- Rh3Co in P6_3/mmc, no. 194: LDA magnetic moment 2.87 μB per formula unit
- Al2BiAs in I-42d: HSE06+D3 magnetic moment 0.00 μB per formula unit
- Nb2Sn in Cmcm, no. 63: r2SCAN magnetic moment 0.00 μB per formula unit
- EuZnTe2 in R-3m, no. 166: LDA (VWN) (remark: another spin order may be lower) magnetic moment 6.92 μB per formula unit